Computed values

formula & symmetry & case & method & remark & result \\
\hline
CdMgSe2 & P-4m2 & interstitial cadmium & DFT-HSE06 & further charges may be stable & transition level above valence band (+2/+1) 2.26 eV; transition level below conduction band (+2/+1) 0.23 eV; transition level above valence band (+1/0) 2.42 eV; transition level below conduction band (+1/0) 0.07 eV \\
AlAsCdSe & R3m & magnesium-on-aluminum substitution & r2SCAN+rVV10 with HSE06 band edges & - & transition level above valence band (0/-1) 0.07 eV; transition level below conduction band (0/-1) 1.93 eV \\
orthorhombic SrSnO3 & Pnma & La on Sr's site & r2SCAN with HSE06 band edges & further charges may be stable & transition level above valence band (+1/0) 3.51 eV; transition level below conduction band (+1/0) 0.02 eV \\
Li3BS3 & Pnma & S vacancy & DFT-HSE06 & further charges may be stable & transition level above valence band (+2/0) 1.74 eV; transition level below conduction band (+2/0) 2.39 eV \\
SSe3Sr4 & R-3m & selenium vacancy, Wyckoff 6c, x = 0, y = 0, z = 0.25 & DFT-HSE06 & further charges may be stable & transition level above valence band (+2/+1) 1.50 eV; transition level below conduction band (+2/+1) 1.59 eV; transition level above valence band (+1/0) 2.58 eV; transition level below conduction band (+1/0) 0.52 eV \\
Ca2SiSe4 & Pnma & interstitial Si & r2SCAN+rVV10 with HSE06 band edges & - & transition level above valence band (-1/-2) 3.34 eV; transition level below conduction band (-1/-2) 0.12 eV \\
Rb2AgNbS4 & Fddd & Fe on Nb's site & r2SCAN+rVV10 with HSE06 band edges & - & transition level above valence band (+1/0) 0.42 eV; transition level below conduction band (+1/0) 2.71 eV; transition level above valence band (0/-1) 1.50 eV; transition level below conduction band (0/-1) 1.63 eV; transition level above valence band (-1/-2) 2.43 eV; transition level below conduction band (-1/-2) 0.70 eV \\
ZnTaO3F & P-1 & Co on Zn's site & DD-RSH-CAM & further charges may be stable & transition level above valence band (+3/+1) 0.61 eV; transition level below conduction band (+3/+1) 7.31 eV; transition level above valence band (+1/0) 2.88 eV; transition level below conduction band (+1/0) 5.03 eV; transition level above valence band (0/-1) 7.38 eV; transition level below conduction band (0/-1) 0.53 eV \\